compound	symmetry	system	method	remark	result
α-cristobalite germania	P4_12_12, No. 92	+3% biaxial strain in the (110) plane	r²SCAN	-	strain energy per atom 3.611 meV atom⁻¹; average in-plane stress (σxx + σyy)/2 (tensile > 0) 1.286 GPa
La2PdSi	Amm2	-	SevenNet-0 (machine-learned potential)	-	lowest zone-centre optic mode frequency (negative when imaginary) 56.27 cm-1
tetragonal Cu4Ga3GeY2	P-4m2, No. 115	-	r²SCAN	-	Y 4d PDOS per atom integrated over occupied states 2.1; occupied Y 4d band center relative to the Fermi level -2.41 eV; Cu 3d PDOS per atom integrated over occupied states 9.7; occupied Cu 3d band center relative to the Fermi level -3.51 eV; Ga 4s PDOS per atom integrated over occupied states 1.3; occupied Ga 4s band center relative to the Fermi level -6.71 eV
ZrO2	Pca21	-	r²SCAN	-	principal EFG component Vzz at the Zr site -4.24 ×10²¹ V/m²; zirconium electric field gradient (EFG) asymmetry parameter 0.93; magnitude of CQ(Zr) 18.1 MHz; highest nuclear quadrupole resonance frequency of zirconium 4.83 MHz
cubic At6Fr2NaYb	Fm-3m, No. 225	-	r²SCAN+rVV10	-	average Bader volume of Fr 49.5 Å3; average Bader volume of Na 9.5 Å3; average Bader volume of Yb 16.7 Å3; average Bader volume of At 58.8 Å3
cubic Au3Pr3Sb4	I-43d, No. 220	-	r²SCAN+rVV10	4f levels left out	energy above hull (E_hull) 0.0 meV atom⁻¹; density 9.74 g/cm^3; spin-orbit-corrected formation energy per atom -1.012 eV per atom
orthorhombic LiO4Rb2V	Cmc2_1, No. 36	CB electrons	HSE06+SOC	The electrons are so heavy that they may hop rather than move in bands, which the calculation assumes	absolute Seebeck coefficient S(T = 900 K) at doping level N = 1e+18 cm⁻³ -833 uV/K; absolute Seebeck coefficient S(T = 900 K) at doping level N = 1e+19 cm⁻³ -635 uV/K; absolute Seebeck coefficient S(T = 900 K) at doping level N = 1e+20 cm⁻³ -437 uV/K; absolute Seebeck coefficient S(T = 900 K) at doping level N = 1e+21 cm⁻³ -237 uV/K
monoclinic ordered Ba0.75Sr0.25Y2CuO5	Pm, No. 6	-	HSE06	-	calculated min. direct gap 3.75 eV
trigonal Cl6CsHoSn	P312, No. 149	-	r²SCAN+rVV10	-	nearest-neighbour bond length d(Ho–Cl) 2.63 Å; nearest-neighbour bond length d(Sn–Cl) 2.83 Å; nearest-neighbour bond length d(Cs–Cl) 3.43 Å
monoclinic Ir2La2Ni	C2/m, No. 12	silver-for-iridium substitution (Ag_Ir), 1 in 12	r²SCAN	-	density of states within about 0.4 eV of the Fermi energy 0.635 states/eV per atom
InMo/amorphous Al2O3 interface	-	-	r²SCAN	a learned potential made the glass	Φm,vac (separated metal slab) 4.128 eV; ideal work of separation with unrelaxed surfaces 0.505 J m⁻²
tetragonal Cr2O5V	I4_1/amd, No. 141	at 600 K	r²SCAN+U	-	force from third-order IFCs as % of that from second-order IFCs at classical thermal displacements 20; percent of heat-carrying phonon scattering due to four-phonon processes 12; wave-like tunneling share of κL in percent 12